Calculated properties

Within r2SCANh, AlZr3Ti5WO20 in P-1 is found to have a cell volume of 625.2 Å³ and a number of formula units Z of 2. bcc elemental iron was studied in GGA-PBE, where its unit cell volume equals 22.70 Å³ and its number of atoms in the cell equals 2. Within LDA+SOC, cubic perovskite BaNbO₃ in Pm3̄m, #221 is found to have a volume of the conventional unit cell of 66.13 Å³ and a number of atoms in the cell of 5. orthorhombic tin magnesium oxide (Sn₃MgO₄) in Amm2, #38 was studied in rVV10, where its cell volume equals 295.7 Å³ and its number of formula units Z equals 2.